Computed values

Task: estimate the r²SCAN with spin–orbit coupling result for K2TeBr2Cl4 (I4/m).
Answer: spin splitting of the valence band 0.00 meV, spin-splitting parameter α of the valence band 0.00 eV Å, conduction-band spin splitting 0.00 meV and coefficient α of the linear-in-k spin splitting in the conduction band 0.00 eV Å

Task: estimate the r²SCAN with spin–orbit coupling result for Ba2YO3Br (P4/nmm).
Answer: spin splitting of the valence band 0.00 meV, spin-splitting parameter α of the valence band 0.00 eV Å, conduction-band spin splitting 0.00 meV and coefficient α of the linear-in-k spin splitting in the conduction band 0.00 eV Å

Q: What does r²SCAN with spin–orbit coupling give for Mg3SnTe4 (I-42m)?
A: The spin splitting of the valence band is 32 meV and the conduction-band spin splitting is 0.00 meV.

Task: estimate the r²SCAN with spin–orbit coupling result for Ca2CdSnCl8 (P2/m).
Answer: spin splitting of the valence band 0.00 meV, spin-splitting parameter α of the valence band 0.00 eV Å, conduction-band spin splitting 0.00 meV and coefficient α of the linear-in-k spin splitting in the conduction band 0.00 eV Å

Q: What does r²SCAN with spin–orbit coupling give for AsPO5 (P212121)?
A: The spin splitting of the valence band is 0.00 meV and the conduction-band spin splitting is 0.00 meV.

Q: What does r²SCAN with spin–orbit coupling give for SrPbCl4 (I41/amd)?
A: The spin splitting of the valence band is 0.00 meV, the spin-splitting parameter α of the valence band is 0.00 eV Å, the conduction-band spin splitting is 0.00 meV and the coefficient α of the linear-in-k spin splitting in the conduction band is 0.00 eV Å.

Task: estimate the r²SCAN with spin–orbit coupling result for C26H30Cl2F2N4O2Pd (P-1).
Answer: spin splitting of the valence band 0.00 meV, spin-splitting parameter α of the valence band 0.00 eV Å, conduction-band spin splitting 0.00 meV and coefficient α of the linear-in-k spin splitting in the conduction band 0.00 eV Å

Task: estimate the r²SCAN with spin–orbit coupling result for CuMg2GaS4 (I-42m).
Answer: spin splitting of the valence band 0.00 meV and conduction-band spin splitting 0.00 meV

Q: What does r²SCAN with spin–orbit coupling give for Rb3KAu6S5 (P31m)?
A: The spin splitting of the valence band is 0.00 meV, the spin-splitting parameter α of the valence band is 0.08 eV Å and the conduction-band spin splitting is 1 meV.

Q: What does r²SCAN with spin–orbit coupling give for LaWB4 (Pbam)?
A: The spin splitting of the valence band is 0.00 meV, the spin-splitting parameter α of the valence band is 0.00 eV Å, the conduction-band spin splitting is 0.00 meV and the coefficient α of the linear-in-k spin splitting in the conduction band is 0.00 eV Å.

Q: What does r²SCAN with spin–orbit coupling give for Ge4Se3S (Pmn21)?
A: The spin splitting of the valence band is 9 meV and the conduction-band spin splitting is 52 meV.

Task: estimate the r²SCAN with spin–orbit coupling result for CsK(SH)2 (Pm).
Answer: spin splitting of the valence band 0.00 meV, spin-splitting parameter α of the valence band 0.12 eV Å and conduction-band spin splitting 0.00 meV

Task: estimate the r²SCAN with spin–orbit coupling result for NaTlSn2F6 (R3).
Answer: spin splitting of the valence band 0.00 meV and conduction-band spin splitting 200 meV

Task: estimate the r²SCAN with spin–orbit coupling result for AcBi2O4Br (P4/mmm).
Answer: spin splitting of the valence band 0.00 meV, spin-splitting parameter α of the valence band 0.00 eV Å, conduction-band spin splitting 0.00 meV and coefficient α of the linear-in-k spin splitting in the conduction band 0.00 eV Å

Q: What does r²SCAN with spin–orbit coupling give for sodium hexahydroxyplatinate (P-3)?
A: The spin splitting of the valence band is 0.00 meV, the spin-splitting parameter α of the valence band is 0.00 eV Å, the conduction-band spin splitting is 0.00 meV and the coefficient α of the linear-in-k spin splitting in the conduction band is 0.00 eV Å.

Q: What does r²SCAN with spin–orbit coupling give for SrPb2Br6·5H2O (C2/c)?
A: The spin splitting of the valence band is 0.00 meV, the spin-splitting parameter α of the valence band is 0.00 eV Å, the conduction-band spin splitting is 0.00 meV and the coefficient α of the linear-in-k spin splitting in the conduction band is 0.00 eV Å.

Q: What does r²SCAN with spin–orbit coupling give for platinum monobromide (R-3m)?
A: The spin splitting of the valence band is 0.00 meV, the spin-splitting parameter α of the valence band is 0.00 eV Å, the conduction-band spin splitting is 0.00 meV and the coefficient α of the linear-in-k spin splitting in the conduction band is 0.00 eV Å.

Task: estimate the r²SCAN with spin–orbit coupling result for Na2LiBN2 (C2/m).
Answer: spin splitting of the valence band 0.00 meV, spin-splitting parameter α of the valence band 0.00 eV Å, conduction-band spin splitting 0.00 meV and coefficient α of the linear-in-k spin splitting in the conduction band 0.00 eV Å

Q: What does r²SCAN with spin–orbit coupling give for thenardite (Na2SO4) (Fddd)?
A: The spin splitting of the valence band is 0.00 meV, the spin-splitting parameter α of the valence band is 0.00 eV Å, the conduction-band spin splitting is 0.00 meV and the coefficient α of the linear-in-k spin splitting in the conduction band is 0.00 eV Å.

Q: What does r²SCAN with spin–orbit coupling give for LiAgIn2S4 (I-42m)?
A: The spin splitting of the valence band is 0.00 meV and the conduction-band spin splitting is 0.00 meV.

Task: estimate the r²SCAN with spin–orbit coupling result for NaBa2AmO6 (Fm-3m).
Answer: spin splitting of the valence band 0.00 meV, spin-splitting parameter α of the valence band 0.00 eV Å, conduction-band spin splitting 0.00 meV and coefficient α of the linear-in-k spin splitting in the conduction band 0.00 eV Å

Task: estimate the r²SCAN with spin–orbit coupling result for Na2YMoO4(PO4) (Ibca).
Answer: spin splitting of the valence band 0.00 meV, spin-splitting parameter α of the valence band 0.00 eV Å, conduction-band spin splitting 0.00 meV and coefficient α of the linear-in-k spin splitting in the conduction band 0.00 eV Å

Task: estimate the r²SCAN with spin–orbit coupling result for Ba2LaPaAs4 (P2/m).
Answer: spin splitting of the valence band 0.00 meV, spin-splitting parameter α of the valence band 0.00 eV Å, conduction-band spin splitting 0.00 meV and coefficient α of the linear-in-k spin splitting in the conduction band 0.00 eV Å

Task: estimate the r²SCAN with spin–orbit coupling result for Ag2Co2GeO6 (C2/m).
Answer: spin splitting of the valence band 0.00 meV, spin-splitting parameter α of the valence band 0.00 eV Å, conduction-band spin splitting 0.00 meV and coefficient α of the linear-in-k spin splitting in the conduction band 0.00 eV Å

Task: estimate the r²SCAN with spin–orbit coupling result for KGeH (P21/m).
Answer: spin splitting of the valence band 0.00 meV, spin-splitting parameter α of the valence band 0.00 eV Å, conduction-band spin splitting 0.00 meV and coefficient α of the linear-in-k spin splitting in the conduction band 0.00 eV Å

Task: estimate the r²SCAN with spin–orbit coupling result for RbTaOCl4 (C2).
Answer: spin splitting of the valence band 3 meV, conduction-band spin splitting 7 meV and coefficient α of the linear-in-k spin splitting in the conduction band 0.08 eV Å

Task: estimate the r²SCAN with spin–orbit coupling result for LaCuSnS3 (Pnma).
Answer: spin splitting of the valence band 0.00 meV, spin-splitting parameter α of the valence band 0.00 eV Å, conduction-band spin splitting 0.00 meV and coefficient α of the linear-in-k spin splitting in the conduction band 0.00 eV Å

Q: What does r²SCAN with spin–orbit coupling give for SrCeAsP (R3m)?
A: The spin splitting of the valence band is 0.00 meV and the conduction-band spin splitting is 0.00 meV.

Q: What does r²SCAN with spin–orbit coupling give for magnesium tantalate (P321)?
A: The spin splitting of the valence band is 3 meV and the conduction-band spin splitting is 4 meV.

Q: What does r²SCAN with spin–orbit coupling give for C10H16B2N2O2 (C2/c)?
A: The spin splitting of the valence band is 0.00 meV, the spin-splitting parameter α of the valence band is 0.00 eV Å, the conduction-band spin splitting is 0.00 meV and the coefficient α of the linear-in-k spin splitting in the conduction band is 0.00 eV Å.

Task: estimate the r²SCAN with spin–orbit coupling result for Pb2CdTeO6 (C2/c).
Answer: spin splitting of the valence band 0.00 meV, spin-splitting parameter α of the valence band 0.00 eV Å, conduction-band spin splitting 0.00 meV and coefficient α of the linear-in-k spin splitting in the conduction band 0.00 eV Å

Q: What does r²SCAN with spin–orbit coupling give for CoSCl (Pmmn)?
A: The spin splitting of the valence band is 0.00 meV, the spin-splitting parameter α of the valence band is 0.00 eV Å, the conduction-band spin splitting is 0.00 meV and the coefficient α of the linear-in-k spin splitting in the conduction band is 0.00 eV Å.